crystal; symmetry; case; method; remark; result
PtCuScMg; P4mm; -; WC+SOC; doubtful; mean Fermi velocity 5.483 10⁵ m/s
Fe2CrV; F-43m; -; SOGGA; doubtful; mean Fermi velocity 2.029 10⁵ m/s
tetragonal CsO2; -; (001) in-plane biaxial strain of +2.4%; WC; -; mean Fermi velocity 0.925 10⁵ m/s
Heusler Fe2MnSi; -; -; DFT (LDA); -; "mean Fermi velocity 1.367 10⁵ m/s; spin polarisation near the Fermi level 95.35 %; largest spin moment on one atom 2.261 μB"
RuMo; Pm-3m; -; DFT (LDA); -; mean Fermi velocity 3.353 10⁵ m/s
ZnPdSr2; R3m; -; DFT (PBEsol); doubtful; mean Fermi velocity 4.898 10⁵ m/s
LaTi3; P-6m2; -; r2SCAN+SOC; doubtful; mean Fermi velocity 2.473 10⁵ m/s
BiTe; Fm-3m; -; rev-vdW-DF2; doubtful; mean Fermi velocity 11.77 10⁵ m/s